DFT results

At the DFT (PBE) level, body-centered cubic molybdenum shows a cell volume of 31.54 Å³ and a number of atoms in the cell of 2.
According to DFT (PBEsol), Hg3SeTe2 (space group I-4m2) has a unit cell volume of 392.2 Å³ and a number of atoms in the cell of 12.